{"compound": "Nb2CrMn5B2", "space_group": "#127", "method": "r2SCAN", "states at the Fermi level [per eV per atom]": 0.57}
{"compound": "BaSr2As6", "space_group": "#65", "method": "r²SCAN+rVV10", "states at the Fermi level [per eV per atom]": 0.30}